MnBi2Te4 [R-3m], sheet, 1 layer
functional: r2SCAN+rVV10
largest on-site spin moment: 4.341 μ_B

RbU2O6 [#63]
functional: r²SCAN
modulus of rigidity: 40 GPa
E-modulus: 106 GPa

AcBiO2Se [Cm], no spin
functional: r²SCAN
volumetric mass density: 8.45 g cm⁻³
cohesive energy E_c: 5.01 eV atom⁻¹

Na2MgSnS4 [I-4]
functional: r²SCAN
volumetric mass density: 2.57 g cm⁻³
cohesive energy E_c: 3.53 eV atom⁻¹

CsInPo2 [C2/c]
functional: r2SCAN+rVV10
computed band gap: 1.28 eV

Li4Br3Cl [#121]
functional: r2SCANh
E_f: -1.85 eV atom⁻¹

Ba2MoWO8 [#82]
functional: LAK
remark: doubtful: it includes the strain energy of another functional's geometry
E_f: -2.93 eV atom⁻¹

BeZnS2 [#115]
functional: PBEsol
frequency of the lowest Γ-point optical mode (negative values denote imaginary frequencies): 142.4 1/cm
average ε_∞: 5.737
isotropically averaged linear thermal expansion coefficient (TEC) at 300 K: 6.491 ×10⁻⁶ K⁻¹
α_⊥c(300 K): 6.372 ×10⁻⁶ K⁻¹
c-axis coefficient of thermal expansion (CTE) at 300 K: 6.728 ×10⁻⁶ K⁻¹
Grüneisen parameter at 300 K: 0.828

rhombohedral Al4C3, ε = +2.4% along [0001], all other strain components zero
functional: PBEsol
average nearest-neighbour interatomic distance: 1.986 Å
minimum first-shell distance around Al: 1.952 Å
longest center-to-vertex distance in the Al coordination polyhedron: 2.232 Å

CoRhIr2 [#123]
functional: r²SCAN
mean atomic volume: 13.3 Å³ per atom

CaMg2P2 [#164]
functional: r2SCAN+rVV10
E_f: -1.14 eV atom⁻¹

rhombohedral KNbO3, (0001) biaxial strain, ε = -2.25%
functional: PBE
conduction-band effective mass: 0.63 m₀

TlCaBr3 [#63]
functional: r²SCAN
electronic contribution to the dielectric constant: 3.79

CaAlSiF [P4/nmm]
functional: r²SCAN
net magnetization: 0.00 Bohr magnetons per atom

Ba2ZnO3 [#63]
functional: r²SCAN
volumetric mass density: 5.92 g cm⁻³
E_hull (compound itself excluded from the hull): 56 meV per atom
cohesive energy E_c: 4.75 eV atom⁻¹

HfMoN [P3m1]
functional: MACE-MPA-0 (machine-learned potential)
mean atomic volume: 13.4 Å³ per atom